Computed values

Calculations on Na3AuO2 in P4_2/mnm, No. 136 with r²SCAN yield an enthalpy of formation of -1.2 eV atom⁻¹.

With r²SCAN, we obtain for Pd2Pt5In in Pbam, No. 55 a bare conduction-electron plasma energy Ep of 3.82 eV, a lowest bare plasma energy over all polarisations of 3.44 eV, a lowest-energy plasmon of 23.81 eV, a negative of the ratio of the real to the imaginary part of the permittivity at 633 nm of 0.70, a solar absorptance of an opaque sample of 28 % and a visible light transmittance of a 10 nm film of 20 %.

With r²SCAN, we obtain for Ag2MgSiS4 in I-42m, No. 121 (for T = 300 K) a κ_lat (a axis) of 1.4 W/mK, a lattice thermal conductivity κl in the b direction of 1.4 W/mK and a lattice thermal conductivity along the c axis of 0.74 W/mK.

With r²SCAN, we obtain for ScPd6In in P4/mmm, No. 123 a bulk elastic modulus of 160 GPa.

With r²SCAN, we obtain for the (110) surface of Cu2MnSiSe4 in Pmn21 (ending in MnSe over CuSe) a theoretical surface electronic gap of 1.29 eV.

With r²SCAN, we obtain for the C 1s core level of Mg2C3 in Pnnm, No. 58 (reference: graphite, in space group 194) a BE relative to the VBM of 283.04 eV, a ΔBE of -1.36 eV, an initial-state component of the XPS chemical shift of -1.40 eV and a core-hole screening contribution to the binding energy shift of 0.04 eV.

With r²SCAN, we obtain for ThNi2P2 in Pnma an elastic constant C44 of 75.9 GPa, an elastic constant C55 of 57.6 GPa and an elastic constant C66 of 83.4 GPa.

With r2SCAN+rVV10, we obtain for Sr4SnTe5 in I4 (at 300 K) a cubic force at classical thermal amplitudes (% of harmonic) of 22, a four-phonon percentage of the total scattering rate of heat-carrying phonons of 21 and a wave-like tunneling share of κL in percent of 8.